Calculated properties

Ge3Se4 [#12], +0.8% isotropic strain within the (010) plane / r2SCAN meta-GGA / maximum first-shell Se–neighbour separation r_max: 2.841 Å / strain along the (010) plane normal: -0.504 %
CsSe3 [#2], +0.8% strain applied along the [001] axis / r2SCAN meta-GGA / maximum first-shell Se–neighbour separation r_max: 2.389 Å
Hg2ZnSeTe2 [#44], at 6 gigapascals / r2SCAN meta-GGA / maximum first-shell Se–neighbour separation r_max: 2.612 Å / volume change: -9.648 %
Ge2TeSe4S2 [#5], -3% strain applied along the [010] axis / r²SCAN+rVV10 / maximum first-shell Se–neighbour separation r_max: 2.773 Å / average Poisson strain: 0.880 %